DFT results

C-type Lu2Si2O7, Al_Si by r2SCAN with HSE06 band edges → zero-phonon line for electron capture in charge state 0 5.19 eV, lattice relaxation energy for electron capture by the 0 charge state 0.89 eV, ⟨ħω⟩ (e⁻ capture, initial q = 0) 63 meV, HR factor S, lower limit (e⁻ capture, charge state 0) 14.0, classical ΔEb for nonradiative electron capture at charge 0 5.18 eV, peak emission energy Eem for electron capture at charge 0 (if radiative) 4.30 eV
Mg2InPN4 in Pmn21, N vacancy, site 4b at 0.21 0.82 0.1 by r2SCAN with HSE06 band edges → zero-phonon transition energy for hole capture by the q = 0 defect 2.39 eV, Franck–Condon relaxation energy on hole trapping by the 0 charge state 0.56 eV, mean phonon energy of the q → q + 1 hole-capture transition with q = 0 67 meV, HR factor S, lower limit (h⁺ capture, charge state 0) 8.4, classical barrier height Eb for nonradiative h⁺ capture at q = 0 1.48 eV, PL peak position for radiative hole capture by the 0 charge state 1.82 eV
monoclinic Ga4SiO8 in C2/m, monoclinic, N_O, site 4i at 0.35 0 0.54 by r2SCAN with HSE06 band edges → zero-phonon line for electron capture in charge state 0 2.91 eV, lattice relaxation energy for electron capture by the 0 charge state 1.37 eV, ⟨ħω⟩ (e⁻ capture, initial q = 0) 56 meV, HR factor S, lower limit (e⁻ capture, charge state 0) 24.4, classical ΔEb for nonradiative electron capture at charge 0 0.44 eV, peak emission energy Eem for electron capture at charge 0 (if radiative) 1.54 eV
monoclinic ZnAu2F8 in P2_1/c, monoclinic, In_Zn by r2SCAN with HSE06 band edges (remark: further charges may be stable) → zero-phonon transition energy for hole capture by the q = 0 defect 2.46 eV, Franck–Condon relaxation energy on hole trapping by the 0 charge state 1.15 eV, mean phonon energy of the q → q + 1 hole-capture transition with q = 0 46 meV, HR factor S, lower limit (h⁺ capture, charge state 0) 25.1, PL peak position for radiative hole capture by the 0 charge state 1.31 eV
scheelite-type SrCrO4, Tm_Sr by r2SCAN with HSE06 band edges (remark: further charges may be stable) → zero-phonon transition energy for hole capture by the q = 0 defect 2.85 eV, Franck–Condon relaxation energy on hole trapping by the 0 charge state 0.87 eV, mean phonon energy of the q → q + 1 hole-capture transition with q = 0 78 meV, HR factor S, lower limit (h⁺ capture, charge state 0) 11.1, classical barrier height Eb for nonradiative h⁺ capture at q = 0 1.12 eV, PL peak position for radiative hole capture by the 0 charge state 1.98 eV
InGa3O6 in P-1, Ga on In's site by r2SCAN with HSE06 band edges → zero-phonon line for electron capture in charge state +1 2.98 eV, lattice relaxation energy for electron capture by the +1 charge state 1.11 eV, ⟨ħω⟩ (e⁻ capture, initial q = +1) 54 meV, HR factor S, lower limit (e⁻ capture, charge state +1) 20.6, classical ΔEb for nonradiative electron capture at charge +1 0.79 eV, peak emission energy Eem for electron capture at charge +1 (if radiative) 1.87 eV
ν-SmBO3, O_i by r2SCAN with HSE06 band edges (remark: further charges may be stable) → zero-phonon line for electron capture in charge state -1 4.58 eV, lattice relaxation energy for electron capture by the -1 charge state 1.83 eV, ⟨ħω⟩ (e⁻ capture, initial q = -1) 76 meV, HR factor S, lower limit (e⁻ capture, charge state -1) 24.1, classical ΔEb for nonradiative electron capture at charge -1 1.04 eV, peak emission energy Eem for electron capture at charge -1 (if radiative) 2.75 eV
InSbS3 in Pnma, Eu on Sb's site by r2SCAN+rVV10 with HSE06 band edges → zero-phonon line for electron capture in charge state 0 1.14 eV, lattice relaxation energy for electron capture by the 0 charge state 0.19 eV, ⟨ħω⟩ (e⁻ capture, initial q = 0) 26 meV, HR factor S, lower limit (e⁻ capture, charge state 0) 7.4, classical ΔEb for nonradiative electron capture at charge 0 1.19 eV, peak emission energy Eem for electron capture at charge 0 (if radiative) 0.95 eV
orthorhombic BaIn2Se4 in Fddd, orthorhombic, In_Ba, site 8a at 0.12 0.12 0.12 by r2SCAN+rVV10 with HSE06 band edges → zero-phonon line for electron capture in charge state 0 1.36 eV, lattice relaxation energy for electron capture by the 0 charge state 0.47 eV, ⟨ħω⟩ (e⁻ capture, initial q = 0) 14 meV, HR factor S, lower limit (e⁻ capture, charge state 0) 32.4, classical ΔEb for nonradiative electron capture at charge 0 0.43 eV, peak emission energy Eem for electron capture at charge 0 (if radiative) 0.90 eV
B-Nb2O5, H_i by HSE06 (remark: further charges may be stable) → zero-phonon transition energy for hole capture by the q = 0 defect 3.56 eV, Franck–Condon relaxation energy on hole trapping by the 0 charge state 0.75 eV, PL peak position for radiative hole capture by the 0 charge state 2.81 eV, PL FWHM (300 K, hole capture, initial charge 0) 0.66 eV
BaAl4S7 in Pmn21, S on Al's site, site 4b at 0.25 0.18 0.42 by r2SCAN with HSE06 band edges (remark: further charges may be stable) → zero-phonon transition energy for hole capture by the q = -3 defect 2.31 eV, Franck–Condon relaxation energy on hole trapping by the -3 charge state 0.61 eV, mean phonon energy of the q → q + 1 hole-capture transition with q = -3 31 meV, HR factor S, lower limit (h⁺ capture, charge state -3) 19.4, classical barrier height Eb for nonradiative h⁺ capture at q = -3 1.19 eV, PL peak position for radiative hole capture by the -3 charge state 1.70 eV
cubic Lu2O3, Ce_Lu, site 8a at 0 0 0 by HSE06 → zero-phonon transition energy for hole capture by the q = 0 defect 2.99 eV, Franck–Condon relaxation energy on hole trapping by the 0 charge state 1.17 eV, mean phonon energy of the q → q + 1 hole-capture transition with q = 0 66 meV, HR factor S, lower limit (h⁺ capture, charge state 0) 17.7, classical barrier height Eb for nonradiative h⁺ capture at q = 0 0.71 eV, PL peak position for radiative hole capture by the 0 charge state 1.82 eV
monoclinic V2O5 in C2/m, monoclinic, Mo_V by r2SCAN+rVV10 with HSE06 band edges (remark: further charges may be stable) → zero-phonon transition energy for hole capture by the q = 0 defect 2.53 eV, Franck–Condon relaxation energy on hole trapping by the 0 charge state 0.44 eV, mean phonon energy of the q → q + 1 hole-capture transition with q = 0 89 meV, HR factor S, lower limit (h⁺ capture, charge state 0) 4.9, classical barrier height Eb for nonradiative h⁺ capture at q = 0 2.52 eV, PL peak position for radiative hole capture by the 0 charge state 2.09 eV
orthorhombic PbO, N_O by r2SCAN+rVV10 with HSE06 band edges → zero-phonon line for electron capture in charge state 0 1.83 eV, lattice relaxation energy for electron capture by the 0 charge state 0.43 eV, ⟨ħω⟩ (e⁻ capture, initial q = 0) 35 meV, peak emission energy Eem for electron capture at charge 0 (if radiative) 1.40 eV
dehydroxylated pyrophyllite (Al2Si4O11) in P-1, triclinic, P_Si, site 2i at 0.23 0.51 0.7 by r2SCAN+rVV10 with HSE06 band edges → zero-phonon transition energy for hole capture by the q = -1 defect 4.24 eV, Franck–Condon relaxation energy on hole trapping by the -1 charge state 1.93 eV, mean phonon energy of the q → q + 1 hole-capture transition with q = -1 70 meV, HR factor S, lower limit (h⁺ capture, charge state -1) 27.6, classical barrier height Eb for nonradiative h⁺ capture at q = -1 0.69 eV, PL peak position for radiative hole capture by the -1 charge state 2.30 eV
α-Si3N4, P_i by DD-RSH-CAM (remark: further charges may be stable) → zero-phonon line for electron capture in charge state +1 4.14 eV, lattice relaxation energy for electron capture by the +1 charge state 2.04 eV, ⟨ħω⟩ (e⁻ capture, initial q = +1) 58 meV, HR factor S, lower limit (e⁻ capture, charge state +1) 35.3, classical ΔEb for nonradiative electron capture at charge +1 0.54 eV, peak emission energy Eem for electron capture at charge +1 (if radiative) 2.10 eV
ferroelectric orthorhombic ZrO2, Fe_i by r2SCAN with HSE06 band edges (remark: further charges may be stable) → zero-phonon line for electron capture in charge state +3 3.35 eV, lattice relaxation energy for electron capture by the +3 charge state 0.84 eV, ⟨ħω⟩ (e⁻ capture, initial q = +3) 70 meV, HR factor S, lower limit (e⁻ capture, charge state +3) 12.0, peak emission energy Eem for electron capture at charge +3 (if radiative) 2.52 eV
rhombohedral ordered Mg0.5Zn0.5Se in R3m, rhombohedral, F_Se, site 3a at 0 0 0.62 by r2SCAN+rVV10 with HSE06 band edges (remark: further charges may be stable) → zero-phonon transition energy for hole capture by the q = -1 defect 2.37 eV, Franck–Condon relaxation energy on hole trapping by the -1 charge state 0.99 eV, mean phonon energy of the q → q + 1 hole-capture transition with q = -1 24 meV, HR factor S, lower limit (h⁺ capture, charge state -1) 40.9, classical barrier height Eb for nonradiative h⁺ capture at q = -1 0.48 eV, PL peak position for radiative hole capture by the -1 charge state 1.38 eV
trigonal ScSiTe3 in P-31m, trigonal, Sb_Te by r2SCAN+rVV10 with HSE06 band edges → zero-phonon transition energy for hole capture by the q = -1 defect 0.65 eV, Franck–Condon relaxation energy on hole trapping by the -1 charge state 0.15 eV, mean phonon energy of the q → q + 1 hole-capture transition with q = -1 25 meV, HR factor S, lower limit (h⁺ capture, charge state -1) 5.9, classical barrier height Eb for nonradiative h⁺ capture at q = -1 0.43 eV, PL peak position for radiative hole capture by the -1 charge state 0.50 eV
tetragonal WOBr4 in I4, tetragonal, Nb_W by r2SCAN+rVV10 with HSE06 band edges (remark: further charges may be stable) → zero-phonon line for electron capture in charge state 0 0.88 eV, lattice relaxation energy for electron capture by the 0 charge state 0.57 eV, ⟨ħω⟩ (e⁻ capture, initial q = 0) 23 meV, HR factor S, lower limit (e⁻ capture, charge state 0) 24.9, classical ΔEb for nonradiative electron capture at charge 0 0.04 eV
triclinic SrSb2F12 in P-1, triclinic, F_i by r2SCAN+rVV10 with HSE06 band edges → zero-phonon line for electron capture in charge state 0 3.16 eV, lattice relaxation energy for electron capture by the 0 charge state 2.29 eV, ⟨ħω⟩ (e⁻ capture, initial q = 0) 57 meV, HR factor S, lower limit (e⁻ capture, charge state 0) 39.9, classical ΔEb for nonradiative electron capture at charge 0 0.08 eV
tetragonal BaCu2O2 in I4_1/amd, tetragonal, H_i by r2SCAN with HSE06 band edges → zero-phonon transition energy for hole capture by the q = 0 defect 1.72 eV, Franck–Condon relaxation energy on hole trapping by the 0 charge state 0.94 eV, PL peak position for radiative hole capture by the 0 charge state 0.78 eV, PL FWHM (300 K, hole capture, initial charge 0) 0.55 eV
orthorhombic Y3AlO6 in Cmc2_1, orthorhombic, N_O, site 4a at 0 0.45 0.71 by r2SCAN with HSE06 band edges → zero-phonon line for electron capture in charge state 0 3.93 eV, lattice relaxation energy for electron capture by the 0 charge state 1.37 eV, ⟨ħω⟩ (e⁻ capture, initial q = 0) 54 meV, HR factor S, lower limit (e⁻ capture, charge state 0) 25.3, peak emission energy Eem for electron capture at charge 0 (if radiative) 2.56 eV
SrSnS3 in Pnma, interstitial S by r2SCAN with HSE06 band edges → zero-phonon line for electron capture in charge state +2 0.88 eV, classical ΔEb for nonradiative electron capture at charge +2 0.00 eV